Calculations on tetragonal ZnSnP2(101) deposited on tetragonal ZnSnAs2(101), coincidence cell 3 with r2SCAN+rVV10 with HSE06 band edges (remark: not checked against measurements) yield a valence-band edge of the film above that of the substrate of -0.47 eV and a conduction-band edge of the film above that of the substrate of 0.60 eV.